Crystal  Symmetry  System  Functional  Remark  Result
KSrFeAmO6  F-43m  -  r2SCAN+U  -  magnetic moment per atom 0.80 μ_B/atom
rhombohedral ordered Cd0.2Zn0.8Se  R3m  -  r2SCAN meta-GGA  without LO-TO splitting  ω_max(Γ) 240 1/cm
monoclinic Sr2Bi2O2Se3  C2/m  calculated at 600 K  r2SCAN meta-GGA  -  intragranular κ_lat along the a axis (grain size 100 nm) 0.47 W/(m·K); intragrain lattice thermal conductivity along b for a grain size of 100 nm 1.2 W/(m·K); intragranular κ_lat along the c axis (grain size 100 nm) 0.43 W/(m·K)
monoclinic LiCeCuS3  P2_1/m  -  r2SCAN meta-GGA  -  energy spacing of the two uppermost valence bands 0.00 eV
Ca2Pd3As2  C2/m  -  r2SCAN meta-GGA  -  reflectivity for light of wavelength 450 nm 39 %; reflectivity for light of wavelength 550 nm 42 %; reflectivity for light of wavelength 633 nm 48 %; reflectivity for light of wavelength 650 nm 49 %
orthorhombic BaSm2CuO5  Pnma  -  r2SCAN meta-GGA  -  B/G 1.96; longitudinal wave velocity 5.33 km/s; transverse sound velocity 2.94 km/s; Debye velocity 3.27 km/s; Debye characteristic temperature 400 K; minimum lattice thermal conductivity 1.1 W/(m·K)
hexagonal NiO2 (nickel dioxide)  P6_3mc  -  r2SCAN+U+rVV10 and r2SCAN+U  -  dimensionless Fröhlich coupling strength for electrons 0.265; binding energy of the electron polaron 22 meV; polaron-renormalized electron effective mass 0.90 m0; α_h 0.587; binding energy of the hole polaron 50 meV; polaron-renormalised hole mass 4.3 m0
tetragonal YHf2In4  I4/mmm  -  r2SCAN+rVV10  -  atomic volume 23.2 A^3/atom
film of Rh2Sb on 3C-SiC(110)  -  -  r2SCAN meta-GGA  -  interfacial energy 1.12 J/m2
rhombohedral Y8GeAs4S3  R-3m  -  r2SCAN meta-GGA  -  density of electronic states at ε_F 0.21 per eV per atom
monoclinic Rb2SnF8  C2/m  119Sn nuclear gamma resonance (NGR) spectrum  r2SCAN meta-GGA  -  δ(Sn) relative to CaSnO3 or SnO2 -0.24 mm/s; Mössbauer quadrupole splitting of tin -0.27 mm/s; V_zz(Sn) 3.17 ×10²¹ V/m²; asymmetry parameter η of the Sn EFG tensor 0.23
spinel Lu2MnSe4  -  -  r2SCAN+rVV10  -  VB1–VB2 splitting in the spin channel of the VBM 0.00 eV
antiperovskite Sc3InC  Pm-3m  holes  r2SCAN with spin–orbit coupling  The undoped crystal's own electrons and holes change the coefficient by 10 μV/K or more up to 10²⁰ per cm³ at 300 K, up to 10²⁰ at 600 K and up to 10²¹ at 900 K, and the second set's often at heavier doping and lower temperature too. Those values, of which some even have their sign reversed, hang on the overlap, and on giving electrons and holes the same relaxation time. r2SCAN can close a real gap. HSE06 gives these bands no gap  (PF/τ)_max (300 K) 7.6 ×10¹⁰ W/(m K² s); (PF/τ)_max (600 K) 23 ×10¹⁰ W/(m K² s); (PF/τ)_max (900 K) 31 ×10¹⁰ W/(m K² s)
triclinic CaSi2B2O8  P-1  -  r2SCAN meta-GGA  -  single-crystal elastic constant C45 -6.9 GPa; single-crystal elastic constant C46 9.2 GPa; single-crystal elastic constant C56 -6.3 GPa
tetragonal Pd5HgAs  P4/mmm  neutral Hg-on-Pd antisite (Hg(Pd)) (11-fold site), pure-element reservoirs, 28-atom supercell  HSE06 hybrid DFT  doubtful: it includes the strain energy of another functional's geometry  E_f 0.78 eV
orthorhombic La2Pd5Zn5  Pmmm  -  r2SCAN meta-GGA  -  perceptual lightness L* 77; a* 4; CIELAB b* (+ yellow, − blue) 7; chroma C* 8
cubic Ba2AlSbO6  Fm-3m  -  r2SCAN meta-GGA  -  average vibrational frequency of the barium atoms 133 1/cm; average vibrational frequency of the aluminum atoms 321 1/cm; average vibrational frequency of the antimony atoms 243 1/cm; average vibrational frequency of the oxygen atoms 408 1/cm
argyrodite-type Ag7AsS6  -  -  HSE06 hybrid DFT  -  computed minimum direct band gap 1.57 eV
monoclinic libethenite (copper hydroxyphosphate)  -  -  r2SCAN+U  -  Cu 3d orbital occupancy per atom 9.2; occupied Cu 3d band centre relative to the VBM -3.28 eV; H 1s orbital occupancy per atom 0.3; occupied H 1s band centre relative to the VBM -6.62 eV; P 3p orbital occupancy per atom 1.1; occupied P 3p band centre relative to the VBM -5.33 eV
orthorhombic CdGaON  Pca2_1  Co dopant on a Ga site (Co(Ga)), reservoirs: phases into which the host would decompose  r2SCAN with HSE06 band edges  -  formation energy for E_F in the middle of the band gap 1.12 eV
Sc2Zr8O19  P-4m2  -  r2SCAN with spin–orbit coupling  -  E_g (r2SCAN+SOC) 3.05 eV
V2Mn3Ga  Cmmm  -  r2SCAN meta-GGA  -  interband ε_2 at 3 eV 20; interband ε_2 at 5 eV 9.9
Ga5PAs2Sb2  Imm2  -  PET-OMat-S (machine-learned potential)  -  G_H 35.51 GPa; VRH Young's modulus 87.47 GPa; Voigt-Reuss-Hill Poisson ratio ν_VRH 0.232; Vickers hardness predicted by an empirical model 5.362 GPa; v_L (polycrystal) 4.495 km/s; polycrystalline transverse sound velocity 2.657 km/s
trigonal NiNb2O6 (nickel niobate)  P321  -  r2SCAN+U  -  mean onsite force constant of the nickel atoms 203 N/m; mean onsite force constant of the niobium atoms 460 N/m; mean onsite force constant of the oxygen atoms 218 N/m